Simulation summary

When Ga on Zn's site next to a vacancy of O in wurtzite ZnO (P63mc) is calculated with DFT-HSE06, the association energy (positive if bound) for Ga_Zn^{+} + V_O^{2+} → (Ga_Zn–V_O)^{3+} is -1.14 eV and the association energy (positive if bound) for Ga_Zn^{+} + V_O^{0} → (Ga_Zn–V_O)^{+} is -0.41 eV.

When Al on Hf's site next to Nb on Hf's site in monoclinic HfO2 (P21/c) is calculated with PBE0, the association energy (positive if bound) for Al_Hf^{0} + Nb_Hf^{+} → (Al_Hf–Nb_Hf)^{+} is 0.20 eV, the association energy (positive if bound) for Al_Hf^{-} + Nb_Hf^{+} → (Al_Hf–Nb_Hf)^{0} is 0.43 eV, the association energy (positive if bound) for Al_Hf^{-} + Nb_Hf^{0} → (Al_Hf–Nb_Hf)^{-} is 0.07 eV and the association energy (positive if bound) for Al_Hf^{-} + Nb_Hf^{-} → (Al_Hf–Nb_Hf)^{2-} is -0.11 eV.

When Ga on In's site next to W on In's site in bixbyite In2O3 (Ia-3) is calculated with DFT-r2SCAN, the association energy (positive if bound) for Ga_In^{0} + W_In^{3+} → (Ga_In–W_In)^{3+} is 0.20 eV.

When Cd_Ga-H_i in gallium nitride is calculated with DFT-HSE06, the association energy (positive if bound) for Fermi energy at the valence band edge is 0.70 eV, the association energy (positive if bound) for Fermi energy at mid-gap is 1.17 eV, the association energy (positive if bound) for Fermi energy at the conduction band edge is 0.44 eV and the association energy (positive if bound) for neutral defects is 3.90 eV.

We ran DFT-r2SCAN on C on Al's site next to F on O's site in α-Al2O3 (R-3c) (remark: C_Al–F_O(-4) can rearrange into a lower defect; C_Al–F_O(-4) has rearranged away from the named sites; C_Al–F_O(-4) may not be converged; C_Al–F_O can rearrange into a lower defect; the host may rearrange around C_Al(-3)) and found that its association energy (positive if bound) for C_Al^{3-} + F_O^{-} → (C_Al–F_O)^{4-} is 5.59 eV.

We ran PBE0 on F_O-N_O in hafnon (hafnium silicate) (remark: the host may rearrange around F_O–N_O(-2); the host may rearrange around F_O(-1)) and found that its association energy (positive if bound) for F_O^{-} + N_O^{-} → (F_O–N_O)^{2-} is -0.19 eV.

When Si_Al-Zr_Al in aluminum nitride is calculated with DFT-HSE06 (remark: the host may rearrange around Si_Al–Zr_Al(-1)), the association energy (positive if bound) for Si_Al^{+} + Zr_Al^{-} + e⁻ → (Si_Al–Zr_Al)^{-} is 1.34 eV.

We ran DFT-HSE06 on B_Si-Ge_Si in α-quartz silica and found that its association energy (positive if bound) for B_Si^{0} + Ge_Si^{0} → (B_Si–Ge_Si)^{0} is 0.10 eV.

When La_Hf-Y_Hf in HZO (Pc) (compositionally ordered alloy) is calculated with DFT-r2SCAN (remark: the host may rearrange around La_Hf–Y_Hf(+2); the host may rearrange around La_Hf(+1); the host may rearrange around Y_Hf(+1)), the association energy (positive if bound) for La_Hf^{+} + Y_Hf^{+} → (La_Hf–Y_Hf)^{2+} is 0.25 eV.

When Al on Ga's site next to Al on Zn's site in InGaZnO4 (P2/m) (an ordered alloy) is calculated with PBE0, the association energy (positive if bound) for Al_Ga^{0} + Al_Zn^{+} → (Al_Ga–Al_Zn)^{+} is 0.00 eV.

We ran DFT-HSE06 on Ta_W-H_i in 2H-tungsten diselenide and found that its association energy (positive if bound) for Ta_W^{-} + H_i^{+} → (Ta_W–H_i)^{0} is 0.68 eV.

We ran PBE0 on Fe on Ga's site next to Zr on Ga's site in β-Ga2O3 (C2/m) and found that its association energy (positive if bound) for Fe_Ga^{0} + Zr_Ga^{+} → (Fe_Ga–Zr_Ga)^{+} is 0.05 eV and its association energy (positive if bound) for Fe_Ga^{-} + Zr_Ga^{+} → (Fe_Ga–Zr_Ga)^{0} is 0.64 eV.